First-principles data

With r2SCAN+rVV10, we obtain for B12H12Ni (C2/c, no. 15) a distance to the convex hull of 0.0 meV atom⁻¹, a cohesive energy of the solid of 4.48 eV atom⁻¹ and a mass density of 1.44 g/cm³. With DFT-r2SCAN, we obtain for Zn_Ga (site 2 of 3) in AlGa5Sb6 (Pmm2, no. 25) (sublattice concentration 1/10) a unit-cell parameter a of 4.334 Å, a unit-cell edge length b of 13.05 Å, a c-axis length of 6.107 Å, a mean distance between the dopant and its 4 nearest neighbours of 2.618 Å and a ΔV/V (per-atom volumes) of -0.441 %. With DFT-r2SCAN, we obtain for GaHfPt2 (P63/mmc, no. 194) a V/N of 17.0 Å³ per atom. Calculations on N2SiZn (P3m1, no. 156) (uniaxially strained by +1.5% along [11-20], zero transverse strain) with DFT-PBEsol yield an elastic strain energy of 1.948 meV atom⁻¹ and a uniaxial stress σ (positive in tension) of 4.614 GPa. Calculations on Bi2SiO5 (Cmc21) (at 300 K) with DFT-r2SCAN yield a phonon frequency below which 50% of the heat is carried of 112 cm^-1 and a phonon frequency below which 90% of the heat is carried of 447 cm^-1. Calculations on Fe2Sn(PO4)3 (R-3c) with r2SCAN+U yield an electron DOS mass mde of 2.2 mₑ, a CB effective density of states at 300 K of 8.4e+19 cm^-3, an energy of the next same-spin conduction band above the lowest conduction band of 0.53 eV, a hole mass of 4.3 mₑ, an effective hole mass for density of states calculations of 3.4 mₑ and a Nv at 300 K of 1.6e+20 cm^-3. With HSE06+SOC, we obtain for electrons in the conduction band of H4MgNiYb (P213, no. 198) a peak thermoelectric power factor per relaxation time at 300 K of 32 ×10¹⁰ W/(m K² s), a peak thermoelectric power factor per relaxation time at 600 K of 55 ×10¹⁰ W/(m K² s) and a peak thermoelectric power factor per relaxation time at 900 K of 64 ×10¹⁰ W/(m K² s). Calculations on Ag2PtY5 (Pbam, no. 55) with DFT-r2SCAN yield a mean Y Bader volume of 18.6 Å^3, a mean Pt Bader volume of 40.4 Å^3 and a mean Ag Bader volume of 36.5 Å^3.